Simulation summary

[r2SCAN+rVV10] KLi2Tl3I6 in C2/m: electrons per atom (filled shells, K 3p) = 6.0, band centre from the valence band top (filled shells, K 3p) = -13.21 eV, electrons per atom (filled shells, Tl 6s) = 2.0, band centre from the valence band top (filled shells, Tl 6s) = -4.23 eV, electrons per atom (filled shells, Tl 6p) = 0.9, electrons per atom (filled shells, I 5p) = 5.5
[r2SCAN] LiLa3SiS7 in P63: electrons per atom (filled shells, La 5d) = 1.7, electrons per atom (filled shells, La 4f) = 0.2, band centre from the valence band top (filled shells, La 4f) = -1.35 eV, electrons per atom (filled shells, Si 3p) = 2.2, electrons per atom (filled shells, S 3p) = 4.8, band centre from the valence band top (filled shells, S 3p) = -1.99 eV
[r2SCAN] Mg6HgPb2 in P-62m: electrons per atom (filled shells, Hg 5d) = 9.9, band centre from the Fermi level (filled shells, Hg 5d) = -8.20 eV, electrons per atom (filled shells, Pb 6s) = 1.9, band centre from the Fermi level (filled shells, Pb 6s) = -8.99 eV, electrons per atom (filled shells, Pb 6p) = 4.2, band centre from the Fermi level (filled shells, Pb 6p) = -2.54 eV
[r2SCAN] tetragonal titanium osmium palladium antimonide (Ti₂OsPdSb₂) in I4̄2d: electrons per atom (filled shells, Sb 5s) = 1.5, band centre from the valence band top (filled shells, Sb 5s) = -10.07 eV, electrons per atom (filled shells, Sb 5p) = 3.7, band centre from the valence band top (filled shells, Sb 5p) = -3.55 eV
[r2SCAN] rhombohedral chromium tin selenide (Cr₄SnSe₈) in R3̄m: electrons per atom (filled shells, Cr 3d) = 4.8, band centre from the Fermi level (filled shells, Cr 3d) = -2.08 eV, electrons per atom (filled shells, Sn 5s) = 1.6, band centre from the Fermi level (filled shells, Sn 5s) = -6.58 eV, electrons per atom (filled shells, Sn 5p) = 1.7, electrons per atom (filled shells, Se 4p) = 4.5
[r2SCAN+rVV10] monoclinic Cs₂SnI₄Br₂ in C2/m: electrons per atom (filled shells, Cs 5p) = 6.0, band centre from the valence band top (filled shells, Cs 5p) = -7.35 eV, electrons per atom (filled shells, Sn 5s) = 1.3, band centre from the valence band top (filled shells, Sn 5s) = -7.51 eV, electrons per atom (filled shells, Sn 5p) = 2.0, electrons per atom (filled shells, I 5p) = 5.4
[r2SCAN+rVV10] Bi2InSe4 in R-3m: electrons per atom (filled shells, Se 4p) = 4.5, band centre from the Fermi level (filled shells, Se 4p) = -3.43 eV
[r2SCAN] CaGdAl3O7 in P21: electrons per atom (filled shells, Gd 5d) = 1.1, band centre from the valence band top (filled shells, Gd 5d) = -2.18 eV, electrons per atom (filled shells, Gd 4f) = 7.1, band centre from the valence band top (filled shells, Gd 4f) = -2.20 eV, electrons per atom (filled shells, Al 3p) = 0.7, band centre from the valence band top (filled shells, Al 3p) = -2.92 eV
[r2SCAN] BaSrZn2In2 in P-3m1: electrons per atom (filled shells, In 5p) = 3.3, band centre from the Fermi level (filled shells, In 5p) = -1.44 eV
[r2SCAN+rVV10] monoclinic C₆H₇Br₂N in P2₁/c: electrons per atom (filled shells, Br 4p) = 5.4, band centre from the valence band top (filled shells, Br 4p) = -0.89 eV
[r2SCAN] rhombohedral copper gold selenide (Cu₈AuSe₆) in R3̄: electrons per atom (filled shells, Cu 3d) = 9.7, band centre from the Fermi level (filled shells, Cu 3d) = -2.74 eV, electrons per atom (filled shells, Au 5d) = 9.5, band centre from the Fermi level (filled shells, Au 5d) = -4.35 eV, electrons per atom (filled shells, Se 4p) = 4.7, band centre from the Fermi level (filled shells, Se 4p) = -3.66 eV
[r2SCAN] orthorhombic Ca-Au-Ga compound CaAuGa₄ in Cmcm: electrons per atom (filled shells, Au 5d) = 9.5, band centre from the Fermi level (filled shells, Au 5d) = -5.84 eV, electrons per atom (filled shells, Ga 4s) = 1.2, band centre from the Fermi level (filled shells, Ga 4s) = -6.23 eV, electrons per atom (filled shells, Ga 4p) = 2.2, band centre from the Fermi level (filled shells, Ga 4p) = -3.61 eV
[r2SCAN] rhombohedral niobium ruthenium silicide (Nb₂Ru₃Si₂) in R3m: electrons per atom (filled shells, Nb 4d) = 4.0, band centre from the valence band top (filled shells, Nb 4d) = -2.91 eV, electrons per atom (filled shells, Ru 4d) = 7.4, band centre from the valence band top (filled shells, Ru 4d) = -2.81 eV, electrons per atom (filled shells, Si 3p) = 2.8, band centre from the valence band top (filled shells, Si 3p) = -3.68 eV
[r2SCAN] orthorhombic Cu₂AsSeS₂ in Cmc2₁: electrons per atom (filled shells, Cu 3d) = 9.7, band centre from the Fermi level (filled shells, Cu 3d) = -2.29 eV, electrons per atom (filled shells, As 4s) = 1.8, band centre from the Fermi level (filled shells, As 4s) = -10.91 eV, electrons per atom (filled shells, As 4p) = 2.8, electrons per atom (filled shells, Se 4p) = 4.5
[r2SCAN+rVV10] C3H10N10O in P-1: electrons per atom (filled shells, N 2p) = 3.4, band centre from the valence band top (filled shells, N 2p) = -5.24 eV
[r2SCAN+rVV10] triclinic C₁₈H₂₄MgN₂O₁₀ in P1̄: electrons per atom (filled shells, O 2p) = 4.9, band centre from the valence band top (filled shells, O 2p) = -3.79 eV